Computed values

* LaMg3Ga2 (space group C2/m): r²SCAN mean Bader charge (La) 1.38 e, mean Bader charge (Mg) 1.31 e, mean Bader charge (Ga) -2.65 e
* NbTe4 (space group P4/mcc), (110) surface, ending in Te over Te and Nb: r²SCAN+rVV10 surface energy 0.32 J/m2
* Sr2PbZrO6 (space group P21/c): r²SCAN vibrational free energy (50 K) 53 meV/atom, vibrational free energy (100 K) 50 meV/atom, vibrational free energy (200 K) 38 meV/atom, vibrational free energy (298 K) 17 meV/atom, vibrational free energy (600 K) -86 meV/atom, vibrational free energy (1000 K) -279 meV/atom
* GePN3 (space group P2_1): r²SCAN vibrational free energy (50 K) 104 meV/atom, vibrational free energy (100 K) 104 meV/atom, vibrational free energy (200 K) 99 meV/atom, vibrational free energy (298 K) 89 meV/atom, vibrational free energy (600 K) 29 meV/atom, vibrational free energy (1000 K) -99 meV/atom